r2SCAN+rVV10 run on melt-quenched amorphous As50Ge20Se30 (remark: a learned potential made the glass; this method failed its lab check; its conductivities tend to be low) finished: Allen-Feldman thermal conductivity (600 K) = 0.172 W/(m K)
r2SCAN+rVV10 run on melt-quenched amorphous Al0.6La0.33Mg0.07O1.05N0.28 (remark: a learned potential made the glass; this method failed its lab check; its conductivities tend to be low) finished: Allen-Feldman thermal conductivity (600 K) = 1.05 W/(m K)
r2SCAN+rVV10 run on melt-quenched amorphous In2O3-GeO2-SiO2 (molar ratio 33.3:40:26.7) (remark: a learned potential made the glass; this method failed its lab check; its conductivities tend to be low) finished: Allen-Feldman thermal conductivity (100 K) = 0.379 W/(m K), Allen-Feldman thermal conductivity (150 K) = 0.485 W/(m K), Allen-Feldman thermal conductivity (200 K) = 0.553 W/(m K), Allen-Feldman thermal conductivity (250 K) = 0.599 W/(m K), Allen-Feldman thermal conductivity (400 K) = 0.673 W/(m K), Allen-Feldman thermal conductivity (500 K) = 0.697 W/(m K)
r2SCAN+rVV10 run on melt-quenched amorphous Ta2O5-Sc2O3-TiO2-La2O3 (molar ratio 52.2:20.4:23:4.4) (remark: a learned potential made the glass; this method failed its lab check; its conductivities tend to be low) finished: Allen-Feldman thermal conductivity (100 K) = 0.380 W/(m K), Allen-Feldman thermal conductivity (150 K) = 0.529 W/(m K), Allen-Feldman thermal conductivity (200 K) = 0.640 W/(m K), Allen-Feldman thermal conductivity (250 K) = 0.721 W/(m K), Allen-Feldman thermal conductivity (400 K) = 0.857 W/(m K), Allen-Feldman thermal conductivity (500 K) = 0.901 W/(m K)